Computed values

Q: What does r2SCAN+rVV10 give for Cs2Hg2SnI4 (cesium mercury tin iodide) [I4/mmm]?
A: The wavelength at the reflectance minimum is 740 nm and the reflectivity at the bottom of the spectral dip is 22 %.

Task: estimate the DFT-HSE06 result for AgV2Te4 (silver vanadium telluride) [I4_1/amd].
Answer: computed energy band gap 0.00 eV

Task: estimate the DFT (LDA) result for the (110) surface plane of Nb2WMo intermetallic [P4/mmm] (9.0-Å-thick slab).
Answer: DOS near E_F (about ±0.2 eV) 0.931 states/eV per atom

Q: What does DFT-r2SCAN give for SrPd2GeSi [I4mm]?
A: The silicon 3p occupation number per atom is 3.0 and the centroid of the occupied Si 3p PDOS (E_F = 0) is -3.22 eV.

Q: What does DFT-r2SCAN give for Co3Mn3S8 (cobalt manganese sulfide) [R-3m]?
A: The average volume per atom is 16.6 Å^3/atom.

Q: What does r2SCAN+rVV10 give for PdTeSe [P3m1]?
A: The plasma energy ħω_p is 5.01 eV, the √⟨v_F²⟩ is 6.99 ×10⁵ m/s, the figure of merit ρ_0λ is 14.6 ×10⁻¹⁶ Ω m², the minimum plasma frequency is 4.62 eV, the largest principal plasma frequency is 5.19 eV and the ρλ product along the best axis is 13.8 ×10⁻¹⁶ Ω m².

Task: estimate the DFT-HSE06 result for RbSi2BO6 [P2_12_12_1].
Answer: computed smallest valence-to-conduction band separation at the same k-point 7.23 eV and computed band gap including spin-orbit coupling 7.23 eV

Q: What does DFT-PBEsol give for the (010) surface plane of Ag4CuIn intermetallic [Amm2] (4.4-Å-thick slab)?
A: The work function φ is 4.34 eV.

Task: estimate the r2SCAN + SOC result for VRh3Pt12 intermetallic [P4/mmm].
Answer: vanadium orbital moment m_orb for S ∥ c 0.042 Bohr magnetons and V orbital magnetic moment (spin quantization axis along [110]) 0.046 Bohr magnetons

Q: What does DFT-r2SCAN give for HfTiBiP (hafnium titanium bismuth phosphide) [P-3m1]?
A: The imaginary part of the interband dielectric function at 3 eV is 18 and the imaginary part of the interband dielectric function at 5 eV is 8.6.

Task: estimate the DFT-r2SCAN result for monoclinic barium disilicate.
Answer: ε_inf 2.62, ε_0 − ε_∞ 5.69, optical refractive index 1.62, optical anisotropy Δn 0.025, optical reflectivity at photon energies below E_g 0.056 and optical polarizability 10.2 Å³ per formula unit
Experimentally, BaSi2O5 (sanbornite (β, orthorhombic), Pnma) has a refractive index of 1.617 (at 589 nm, single value for biaxial crystal).

Q: What does DFT-r2SCAN give for Pd6AgBi2 intermetallic [C2/m]?
A: The bare intraband plasma frequency ħω_p is 4.27 eV, the minimum unscreened plasma energy over polarizations is 3.67 eV, the Q_LSP (−ε′/ε″) at 633 nm is 0.26, the solar energy absorption of an opaque layer is 38 %, the daylight transmittance of a 10 nm film is 26 % and the width of the hyperbolic region is 0.00 eV.

Q: What does DFT-r2SCAN give for GaSi64 (gallium silicide) [P-43m] (remark: metallic, and in good metals electrons carry most of the heat)?
A: The K/G is 1.73, the v_l is 8.42 km s⁻¹, the speed of sound (transverse waves) is 4.82 km s⁻¹, the average speed of sound is 5.35 km s⁻¹, the θ_Debye is 587 K and the minimum phonon thermal conductivity is 1.4 W/(m K).

Q: What does DFT-HSE06 give for the point defect Si(Al) in CaAu8Al4 intermetallic [C2/m] (sublattice concentration 1/8)?
A: The DOS near E_F (about ±0.4 eV) is 0.258 states/eV per atom.

Task: estimate the DFT-r2SCAN result for La2Cu4ZnSn intermetallic [P-3m1].
Answer: imaginary part of the interband dielectric function at 0.5 eV 73, imaginary part of the interband dielectric function at 0.75 eV 47, imaginary part of the interband dielectric function at 1 eV 23, imaginary part of the interband dielectric function at 1.25 eV 17, imaginary part of the interband dielectric function at 1.5 eV 20 and imaginary part of the interband dielectric function at 2 eV 16

Q: What does DFT-HSE06 give for the (Mg(Si) + Mg(Si)) complex in α-quartz silicon dioxide [P3_221] (remark: Mg_Si–Mg_Si can rearrange into a lower defect; the host may rearrange around Mg_Si(0))?
A: The association energy (> 0 is attractive) for neutral defects is 4.12 eV.

Q: What does HSE06 + SOC give for electrons as charge carriers in Sc2GeO5 [C2/c]?
A: The absolute Seebeck coefficient S(T = 300 K) at doping level N = 1e+18 cm⁻³ is -451 uV/K, the absolute Seebeck coefficient S(T = 300 K) at doping level N = 1e+19 cm⁻³ is -257 uV/K and the absolute Seebeck coefficient S(T = 300 K) at doping level N = 1e+20 cm⁻³ is -96 uV/K.

Task: estimate the DFT-r2SCAN result for Ta4NbMo intermetallic [C2/m].
Answer: average volume per atom 17.6 Å^3/atom

Task: estimate the r2SCAN + SOC result for electrons as charge carriers in orthorhombic CZGS (remark: The undoped crystal's own electrons and holes change the coefficient by 10 μV/K or more up to 10¹⁸ per cm³ at 900 K, and the second set's often at heavier doping and lower temperature too. Those values hang on the gap, and on giving electrons and holes the same relaxation time. r2SCAN usually makes a gap too narrow. HSE06 gives these bands a gap of 1.77 eV).
Answer: absolute Seebeck coefficient S(T = 900 K) at doping level N = 1e+18 cm⁻³ -492 uV/K, absolute Seebeck coefficient S(T = 900 K) at doping level N = 1e+19 cm⁻³ -326 uV/K, absolute Seebeck coefficient S(T = 900 K) at doping level N = 1e+20 cm⁻³ -191 uV/K and absolute Seebeck coefficient S(T = 900 K) at doping level N = 1e+21 cm⁻³ -107 uV/K

Q: What does r2SCAN+rVV10 shifted to the HSE06 gap give for Ag8GeTe6 [Pmn2_1]?
A: The computed onset energy in excess of the band gap E_g is 0.44 eV, the direct absorption onset at α = 10 μm⁻¹ is 2.09 eV, the optical absorption coefficient for vertical transitions at a wavelength of 589 nm is 10 per μm and the η_max of an ideal 0.5 μm thick solar cell (direct transitions only) is 18.7 %.

Q: What does DFT-r2SCAN give for PrCoIn5 intermetallic [P4/mmm]?
A: The product of resistivity and electron mean free path along the least favourable axis is 31.1 ×10⁻¹⁶ Ω m².

Task: estimate the DFT-r2SCAN result for the 189Os Mössbauer effect in Ra2OsO6 (radium osmium oxide) [Fm-3m].
Answer: δ(Os) relative to the ¹⁸⁹Ir source -2.94 mm/s and Mössbauer quadrupole coupling of osmium 0.00 mm/s

Task: estimate the DFT-r2SCAN result for Ca6InSi2 [Immm].
Answer: electron population outside the atomic regions per formula unit 0.60

Task: estimate the DFT-r2SCAN result for Ni5CuGa6 intermetallic [Cmmm].
Answer: real permittivity ε′ at 633 nm 3.2 and imaginary relative permittivity (2nk) at 633 nm 14

Q: What does DFT-PBEsol give for Sc3InAlN5 (scandium indium aluminum nitride) [R3m]?
A: The hole eff. mass (directional harmonic avg.) is 0.629 m_0.

Q: What does r2SCAN + SOC give for RbYTe2 (rubidium yttrium telluride) [P6_3/mmc]?
A: The Seebeck tensor component S_aa at 900 K without doping is 27 uV/K.

Task: estimate the rev-vdW-DF2 result for AuNa2AsS4 [Pmn2_1] (lattice fixed to that of AgNa2AsS4).
Answer: computed energy band gap 0.93 eV

Q: What does DFT-HSE06 give for Cs2TlCrI6 (cesium thallium chromium iodide) [Fm-3m]?
A: The computed smallest valence-to-conduction band separation at the same k-point is 1.90 eV and the computed band gap including spin-orbit coupling is 1.63 eV.

Task: estimate the BEEF-vdW result for Mo2RhNi [Pmmm].
Answer: DOS near E_F (about ±0.2 eV) 0.823 states/eV per atom and ⟨v_F⟩ 3.517 10⁵ m/s

Q: What does r2SCAN+rVV10 give for the (103) surface of alpha-PbO [P4/nmm] (ending in Pb over O)?
A: The computed surface band gap is 1.49 eV.

Task: estimate the DFT-r2SCAN result for SrAg6Ga2 intermetallic [P4/mmm].
Answer: single-crystal elastic constant C11 98.5 GPa, single-crystal elastic constant C12 44.1 GPa, single-crystal elastic constant C13 75.3 GPa, single-crystal elastic constant C33 88.5 GPa, single-crystal elastic constant C44 46.0 GPa and single-crystal elastic constant C66 16.7 GPa

Q: What does perturbation theory (r2SCAN) give for CdSeS [P2_13] (temperature: 600, bands: hse06, carriers: holes, doping: 19)?
A: The optical dielectric constant (AMSET input) is 7.7.